r²SCAN predicts that Li2Ca9BiNi4Si8O32 (P1) has a conventional cell volume (56 atoms) of 700.0 Å³ and a volume per atom of 12.50 Å³. r²SCAN gives monoclinic BiGdO3 (Cc) a unit cell volume (Z = 12) of 963.6 Å³. r2SCAN+D3(BJ) gives monoclinic Ga2PSb (Cm) a cell volume V of 381.6 Å³ and a number of formula units Z of 4. PET-OMat-S (machine-learned potential) predicts that tetragonal Ba2CdPb7 (P-4m2) has a unit cell volume of 369.2 Å³, a number of formula units Z of 1 and a volume per atom of 36.92 Å³.